Calculated properties

[r²SCAN+rVV10] Pb2BiI in R-3m: volume per atom = 36.7 A^3/atom
[r2SCAN] PbDyCuSe3 in Pnma: shear modulus G = 25.9 GPa, Young's modulus E = 66.7 GPa, Poisson's coefficient ν = 0.29, ρ = 7.64 g/cm^3, inverse volume compressibility = 52.0 GPa, universal anisotropy index A^U = 0.58; vs measured: PbDyCuSe3 (orthorhombic): density 7.734 g/cm³ (calculated from X-ray cell)
[r2SCAN] KBa2Al2F11 in I4/mmm: number of 3p electrons per potassium atom in filled states = 6.0, mean energy of the filled potassium 3p states measured from the valence band edge = -9.27 eV, number of 5p electrons per barium atom in filled states = 5.9, mean energy of the filled barium 5p states measured from the valence band edge = -8.25 eV, number of 3p electrons per aluminum atom in filled states = 0.5, mean energy of the filled aluminum 3p states measured from the valence band edge = -2.83 eV
[r2SCAN] EuNi2Sb2 in I4/mmm: N(E_F) = 0.56 per eV per atom
[r2SCAN] monoclinic CaCuP4O12 in C2/c, #15, (001) surface, terminated by 2 O over O, from the bulk band edges: surface ionization potential (IP) = 8.18 eV
[r2SCAN] rhombohedral Sr7Y6SF30 in R-3, #148: electron band mass = 25.00 mₑ
[r2SCAN] orthorhombic LiCuNpS3 in Cmcm, #63: energy above hull (E_hull) = 6 meV per atom, cohesive energy E_c = 4.51 eV atom⁻¹, ρ = 5.53 g/cm^3, DFT+SOC formation energy = -1.390 eV atom⁻¹
[HSE06] scheelite-type zirconium germanate: theoretical E_g (direct) = 5.93 eV, theoretical band gap including spin-orbit coupling = 5.77 eV
[r²SCAN+rVV10] Cu2ZnGeTe4(001) covered by HoTl(100): shortest interatomic distance across the interface = 2.66 angstrom, interfacial dipole energy = -1.58 eV
[rev-vdW-DF2+U] triclinic C14H10Cl4FeO2S7 in P-1, #2, at 4 gigapascals: largest atomic spin magnetic moment = 4.018 μ_B
[PBEsol] cubic GaAl6BN8 in F-43m, #216, at 4.5 gigapascals: volume per atom = 9.8 A^3/atom
[rVV10] orthorhombic C13H6F4O4Se in P2_12_12_1, #19 (remark: without LO-TO splitting): highest optical phonon frequency at Γ = 3165 cm⁻¹
[r2SCAN] tetragonal BaHg4 in I4/mmm, #139: Drude plasma energy ħΩ_p = 3.94 eV, root-mean-square Fermi velocity = 6.46 ×10⁵ m/s, electrical resistivity times electron MFP = 22.2 ×10⁻¹⁶ Ω m², ħω_p,min = 3.58 eV, highest plasma frequency ω_p in any direction = 4.11 eV, product of bulk resistivity and mean free path (ρ_0λ) along the optimal axis = 20.8 ×10⁻¹⁶ Ω m²
[HSE06] tetragonal NbRh2Al3 in P4/mmm, #123, biaxial ε_∥ = +2%, (001) plane (remark: without LO-TO splitting): highest optical phonon frequency at Γ = 408 cm⁻¹
[PBEsol] monoclinic Tl2Cu2ZrS4 in C2/m, #12, (010) surface, 5.6 Å thick layer: surface electron affinity χ = 3.74 eV
[r2SCAN] cubic CrFeRuGe in F-43m, #216: d ln M/d ln V = 3.22, inverse volume compressibility = 207 GPa
[r²SCAN+U] 1212-type TlSr2YCu2O7: volume per atom = 13.3 A^3/atom
[r²SCAN+rVV10] CsRb2Br3 in P-3m1: number of 5p electrons per cesium atom in filled states = 6.0, mean energy of the filled cesium 5p states measured from the valence band edge = -6.30 eV, number of 4p electrons per rubidium atom in filled states = 6.0, mean energy of the filled rubidium 4p states measured from the valence band edge = -8.69 eV, number of 4p electrons per bromine atom in filled states = 5.8, mean energy of the filled bromine 4p states measured from the valence band edge = -0.34 eV
[HSE06] cubic Ba4MnSn3O12 in Im-3m, #229: max. abs. magnetic moment per Mn atom (within atomic spheres) = 2.75 μ_B
[r²SCAN+rVV10] orthorhombic Sr3GaAs3 in Cmce, #64: minimum gallium–arsenic bond distance d_min = 2.49 angstrom, minimum strontium–gallium bond distance d_min = 3.11 angstrom, minimum strontium–arsenic bond distance d_min = 3.15 angstrom
[r2SCAN] monoclinic Ba2PtAg in P2_1/m, #11: spectral reflectance R(λ) at 450 nm = 38 %, spectral reflectance R(λ) at 550 nm = 39 %, spectral reflectance R(λ) at 633 nm = 44 %, spectral reflectance R(λ) at 650 nm = 45 %
[MACE-MPA-0 (machine-learned potential)] cubic MoNiAl2 in Fm-3m, #225, biaxial ε_∥ = +1%, (001) plane: volume per atom = 13.3 A^3/atom
[r²SCAN+SOC] triclinic PbC4NH5S2 in P-1, #2, negative charge carriers (e⁻): Seebeck coefficient (1e+18 cm⁻³ doping, 300 K) = -638 uV/K, Seebeck coefficient (1e+19 cm⁻³ doping, 300 K) = -440 uV/K, Seebeck coefficient (1e+20 cm⁻³ doping, 300 K) = -249 uV/K, Seebeck coefficient (1e+21 cm⁻³ doping, 300 K) = -90 uV/K
[r2SCAN] monoclinic Mn2Sb3Te in Pm, #6, (101) surface, terminated by Sb over 2 Mn, Sb and Sb: work function Φ = 4.46 eV